[r2SCAN+rVV10] Lu₃As₂Te in Immm, No. 71: ΔH_f = -1.62 eV/atom
[r²SCAN] dimanganese boride in P4/mmm, No. 123: ρ = 5.61 g/cm3, energy above the convex hull of competing phases = 334 meV atom⁻¹, E_coh = 4.19 eV/atom, density of states at the Fermi level = 0.45 per eV per atom [experiment: Mn2B (tetragonal, I4/mcm): density 7.18 g/cm³ (theoretical density from lattice)]